Calculated properties

r²SCAN shifted to the HSE06 gap+SOC gives CdAt2 (P-3m1) a RI at 589 nm (polarization ⊥ c) of 3.02 and a refractive index along the c axis at 589 nm of 3.03.
HSE06+D3(BJ) predicts that ordered GaTe0.25S0.75 (P3m1) (biaxial ε_∥ = -0.75%, (0001) plane) has a V/N of 22.7 Å³ per atom.
r²SCAN gives Li2O (Fm-3m) an E_f of -1.97 eV per atom. Experimentally, it has a formation enthalpy of -599.1 kJ/mol (anti-CaF2 type).
r²SCAN+U+rVV10 predicts that InCrSnF6 (P3m1) has an energy above hull (E_hull) of 69 meV/atom, a density of 4.77 g/cc and a formation energy per atom including spin-orbit coupling of -2.530 eV per atom.
r²SCAN+rVV10 gives C6H6NO8PrS (P-1) (remark: without LO-TO splitting) an ω_max(Γ) of 3496 cm-1.
r²SCAN+rVV10 shifted to the HSE06 gap predicts that Ir(HF2)F4 (C2/m) has a 589 nm refractive index for polarization 19° off the c-axis of 1.57, a real part of the refractive index for E ∥ b at 589 nm of 1.82 and an index of refraction at 47° to the a-axis for a wavelength of 589 nm of 1.86.
r²SCAN predicts that Hf2V3Ru (R-3m) has a reflectivity at 450 nm of 60 %, a reflectivity at 550 nm of 64 %, a reflectivity at 633 nm of 69 % and a reflectivity at 650 nm of 69 %.
r²SCAN+rVV10 predicts that the body-centered cubic Ta(110)/cubic NbC(100) interface has an ideal work of separation (W_sep) of 4.52 J m⁻², a shortest film–substrate distance of 2.17 angstrom and a contact potential difference of 1.25 eV.
r²SCAN shifted to the HSE06 gap gives Rb4Tc6S13 (C2/c) an index of refraction at 32° to the a-axis for a wavelength of 589 nm of 3.32, a real part of the refractive index for E ∥ b at 589 nm of 3.55 and a 589 nm refractive index for polarization 41° off the c-axis of 3.70.
r²SCAN predicts that Y2Zn2In (Cmmm) has a hyperbolic bandwidth of 0.00 eV and an average interband ε₂ between 800 and 2500 nm of 28.
r²SCAN+rVV10 gives amorphous Ge–As–Te–Se (25 at.% Ge, 14 at.% As, 33 at.% Te and 28 at.% Se) (remark: a learned potential made the glass) a harmonic specific heat at 100 K of 0.195 J/(g K), a harmonic specific heat at 150 K of 0.228 J/(g K), a harmonic specific heat at 200 K of 0.244 J/(g K), a harmonic specific heat at 250 K of 0.252 J/(g K), a harmonic specific heat at 300 K of 0.257 J/(g K) and a harmonic specific heat at 400 K of 0.262 J/(g K).
r²SCAN gives amorphous Si52Al36B12 oxide (remark: a learned potential made the glass) a zero-frequency dielectric constant of 4.949.